According to r²SCAN, RhNb<sub>2</sub>Ta [No. 40] has an elastic stiffness constant C<sub>11</sub> of 427 GPa, an elastic stiffness constant C<sub>12</sub> of 120 GPa, an elastic stiffness constant C<sub>13</sub> of 120 GPa, an elastic stiffness constant C<sub>22</sub> of 348 GPa, an elastic stiffness constant C<sub>23</sub> of 196 GPa and an elastic stiffness constant C<sub>33</sub> of 348 GPa.

According to r²SCAN, ThCe<sub>4</sub>O<sub>10</sub> [No. 87] has an elastic stiffness constant C<sub>16</sub> of 33.2 GPa.

According to r²SCAN, PrPdSn [Pnma] has an elastic stiffness constant C<sub>44</sub> of 43.8 GPa, an elastic stiffness constant C<sub>55</sub> of 36.9 GPa and an elastic stiffness constant C<sub>66</sub> of 36.7 GPa.

At the r²SCAN level, Rh6SmGe4 [P-6m2, #187] shows an elastic stiffness constant C<sub>11</sub> of 302 GPa, an elastic stiffness constant C<sub>12</sub> of 133 GPa, an elastic stiffness constant C<sub>13</sub> of 154 GPa, an elastic stiffness constant C<sub>33</sub> of 277 GPa and an elastic stiffness constant C<sub>44</sub> of 96.4 GPa.

At the r²SCAN level, Al<sub>4</sub>Pd<sub>2</sub>HfSc [No. 38] shows an elastic stiffness constant C<sub>44</sub> of 58.9 GPa, an elastic stiffness constant C<sub>55</sub> of 72.7 GPa and an elastic stiffness constant C<sub>66</sub> of 107 GPa.

According to r²SCAN, HoHP4O12 [P21/c] has an elastic stiffness constant C<sub>46</sub> of -1.4 GPa.

At the r2SCAN+rVV10 level, GaLaSe<sub>2</sub> [No. 26] shows an elastic stiffness constant C<sub>44</sub> of 37.3 GPa, an elastic stiffness constant C<sub>55</sub> of 52.1 GPa and an elastic stiffness constant C<sub>66</sub> of 44.8 GPa.

At the r2SCAN+rVV10 level, ThRbSe<sub>2</sub>F [No. 11] shows an elastic stiffness constant C<sub>44</sub> of 18.4 GPa, an elastic stiffness constant C<sub>55</sub> of 4.9 GPa, an elastic stiffness constant C<sub>66</sub> of 14.0 GPa, an elastic stiffness constant C<sub>15</sub> of 1.8 GPa, an elastic stiffness constant C<sub>25</sub> of 0.0 GPa and an elastic stiffness constant C<sub>35</sub> of -2.0 GPa.